Simulation summary

With MACE-MPA-0 (machine-learned potential), we obtain for Rh6ZnGaSn4 (space group P6/mmm) a shear modulus (Hill average) of 51.45 GPa, a Young's modulus (Hill average) of 134.1 GPa, an elastic constant C11 of 171.8 GPa, an elastic constant C12 of 81.22 GPa, an elastic constant C13 of 71.12 GPa and an elastic constant C33 of 235.8 GPa.
With r²SCAN+rVV10, we obtain for a Cu3Au(111)/rock salt-type KCl(001) stack a spacing of 2.86 Å.
Calculations on Tl3Bi3PaSe8 (space group R-3m) with r²SCAN+rVV10 yield a mean Bader charge (Tl) of 0.57 e, a mean Bader charge (Bi) of 1.16 e, a mean Bader charge (Pa) of 2.08 e and a mean Bader charge (Se) of -0.91 e.
Calculations on interstitial Cu diffusion in zircon-type hafnium silicate (singly positive) with RPA+ on r²SCAN's orbitals (remark: this method missed its lab check) yield a migration barrier (along [0 0 1]) of 0.05 eV.
With DFT-PBEsol, we obtain for Pt2SnZn2 (space group #164) a lowest optical phonon at the zone centre (negative if imaginary) of 86.14 cm⁻¹, a resistivity from phonons at 300 K (in the basal plane) of 12.92 μΩ cm, a resistivity from phonons at 300 K (along c) of 22.86 μΩ cm, an electron-phonon coupling constant λ of 0.572 and an electrons' mean free path at 300 K of 7.037 nm.
With HSE06+SOC, we obtain for electrons in Sc(NH3)Cl3 (space group P-1) a highest power factor over relaxation time (300 K) of 7.6 ×10¹⁰ W/(m K² s), a highest power factor over relaxation time (600 K) of 7.7 ×10¹⁰ W/(m K² s) and a highest power factor over relaxation time (900 K) of 7.7 ×10¹⁰ W/(m K² s).
Calculations on CrP2RuSr (space group #119) with DFT (r2SCAN) yield a states at the Fermi level of 0.32 per eV per atom.
Calculations on NbN (niobium nitride) (space group #189) with DFT (r2SCAN) yield a density of 7.75 g/cm³, an energy above competing phases of -103 meV/atom, a cohesive energy of 6.95 eV/atom and a states at Fermi level of 0.12 per eV per atom. Experiment gives NbN (NaCl type, Fm-3m) a cohesive energy of 7.49 eV per atom. Experiment gives NbN (δ, cubic, Fm-3m) a density of 8.3 g/cm³.
With r²SCAN with HSE06 band edges, we obtain for a H interstitial in AsInLi4O6 (space group #5) a transition level above valence band (+1/-1) of 3.68 eV and a transition level below conduction band (+1/-1) of 1.21 eV.
Calculations on amorphous germanium-tellurium-selenium-sulfur (41 at.% Ge, 20 at.% Te, 17 at.% Se and 22 at.% S) with r²SCAN with HSE06's shift (remark: a learned potential made the glass) yield a refractive index at 1550 nm of 3.153.
Calculations on lithium formate monohydrate (CH3LiO3) with r²SCAN and r²SCAN+rVV10 yield an electronic permittivity of 2.18, an ionic permittivity of 1.70, a refractive index of 1.48, a birefringence of 0.158, a reflectance below the gap of 0.037 and an electronic polarisability of 4.94 Å³ per formula unit.
Calculations on Ga2Hf3Ta (space group #42) with DFT (r2SCAN) yield a field gradient Vzz (Ta) of -9.66 ×10²¹ V/m², a field gradient's asymmetry (Ta) of 0.81, a quadrupole coupling size (Ta) of 741 MHz, a highest NQR line (Ta) of 147 MHz, a field gradient Vzz (Ga) of 7.02 ×10²¹ V/m² and a field gradient's asymmetry (Ga) of 0.03.